First-principles data

## Mg6Ga12Sn [R-3, no. 148]
r2SCAN meta-GGA results
partial DOS of Ga 4s states at EF per eV and Ga atom: 0.084
partial DOS of Ga 4p states at EF per eV and Ga atom: 0.40
partial DOS of Sn 5s states at EF per eV and Sn atom: 0.083
partial DOS of Sn 5p states at EF per eV and Sn atom: 0.34

## Co3Hf gate on a-ZrO2
r2SCAN with HSE06 band edges results
remark: a learned potential made the glass; doubtful
ΦBp: 3.90 eV

## CsLiTiBr6 [P312, no. 149]
r2SCAN+rVV10 results
volume: 35.1 Å³/atom

## Fr2RbPdF6 [I4/mmm, no. 139]
HSE06 hybrid DFT results
theoretical energy gap: 2.93 eV

## dicopper trioxide [Fdd2, no. 43]
r2SCAN meta-GGA results
volume: 9.8 Å³/atom

## Ba2Nd2Cu2Ti2O11 [P4/mmm, no. 123]
r2SCAN meta-GGA results
Pugh's ductility index (B/G): 1.76
longitudinal speed of sound: 6.25 km/s
speed of sound (transverse waves): 3.55 km/s
average sound velocity: 3.95 km/s
θD: 504 K
minimum phonon thermal conductivity: 1.4 W/mK

## Hf5Co4 [C2/m, no. 12]
r2SCAN meta-GGA results
nearest-neighbour Co–Co distance: 2.30 Å
distance between the nearest hafnium and cobalt atoms: 2.52 Å

## Cs3ZnBr5 [I4/mcm, no. 140]
r2SCAN+rVV10 results
heat of formation: -1.77 eV/atom